With r2SCAN+rVV10, we obtain for RbRuIF₅ (P2₁/m) a cell volume of 285.0 Å³ and a number of atoms in the cell of 16.
Calculations on HfNiSi (I4/mmm) with GGA-PBEsol yield a cell volume of 173.3 Å³, a number of atoms in the cell of 12 and a volume per atom of 14.44 Å³.
Calculations on AgSc4InS8 (F-43m) with GGA-PBEsol yield a cell volume (56 atoms) of 1200 Å³.
With SG4, we obtain for In2GaAsSb2 (P3m1) a cell volume (12 atoms) of 364.0 Å³.
With rVV10, we obtain for GeIn₂S₂Te₂ (R3m) a cell volume (hexagonal axes) of 567.7 Å³ and a number of formula units Z of 3.
With PET-MAD-S 1.6 (machine-learned potential), we obtain for Nowotny–Juza LiZnN a cell volume (12 atoms) of 115.6 Å³.
With HSE, we obtain for TiWB₂ (Amm2) a cell volume of 81.12 Å³ and a number of atoms in the cell of 8.
Calculations on K₂MnCr₂Te₆ (C2/m) with r2SCAN+rVV10 yield a cell volume (Z = 2) of 679.8 Å³.
With GGA-PBEsol, we obtain for cubic perovskite RbMgH₃ a cell volume of 67.23 Å³ and a number of atoms in the cell of 5.
With r²SCAN, we obtain for Ba₂Sr₂Cu₃FeO₈ (P4̄m2) a cell volume (32 atoms) of 469.8 Å³.
Calculations on rock-salt ScS (Fm-3m) with r²SCAN yield a cell volume of 141.6 Å³, a number of atoms in the cell of 8 and a volume per atom of 17.70 Å³.
With HSE06+D3, we obtain for Bi5SbS4Te5 (P3m1) a cell volume of 456.8 Å³ and a number of formula units Z of 1.
Calculations on PtPdSe2S2 (P21/c) with GGA-PBEsol yield a cell volume (12 atoms) of 250.9 Å³ and a volume per atom of 20.91 Å³.
Calculations on Pd₂CuAl (Fmmm) with r²SCAN yield a cell volume of 217.2 Å³, a number of formula units Z of 4 and a volume per atom of 13.57 Å³.
With SevenNet-0 (machine-learned potential), we obtain for SrCaPb (Pnma) a cell volume (Z = 4) of 441.8 Å³.
Calculations on Y₂In₃N₅ (P6₃/mmc) with r²SCAN yield a cell volume of 270.0 Å³ and a number of atoms in the cell of 20.
With r²SCAN, we obtain for YSc3O6 (P21/m) a cell volume (20 atoms) of 230.2 Å³ and a volume per atom of 11.51 Å³.
Calculations on LiZrSe2 (P-3m1) with r2SCAN+rVV10 yield a cell volume (Z = 1) of 79.64 Å³.
Calculations on antifluorite Rb₂S (Fm3̄m) with r²SCAN yield a cell volume of 469.7 Å³ and a number of formula units Z of 4.
Calculations on Y₁₀BC (C2/m) with GGA-PBEsol yield a cell volume of 655.4 Å³ and a number of formula units Z of 2.
Calculations on BaB₂PbO₆ (R3̄) with MACE-MPA-0 (machine-learned potential) yield a cell volume (hexagonal axes, 30 atoms) of 427.7 Å³.
With GGA-PBEsol, we obtain for AuO₂ (Fm3̄m) a cell volume of 134.1 Å³ and a number of formula units Z of 4.
Calculations on Sr3MgO (Pm-3m) with GGA-PBEsol yield a cell volume (Z = 1) of 144.4 Å³.
With r²SCAN, we obtain for Lu₆NiPdSn (Immm) a cell volume (36 atoms) of 863.3 Å³.